Simulation summary

Q: What does HSE06 give for ordered Ba$_{0.5}$Ca$_{0.5}$S (P6$_3$/mmc)?
A: The calculated E$_g$ (direct) is 3.65 eV and the calculated fundamental gap including spin–orbit effects is 2.97 eV.

Q: What does HSE06 give for SrO3 (P-421m)?
A: The calculated E$_g$ (direct) is 4.56 eV.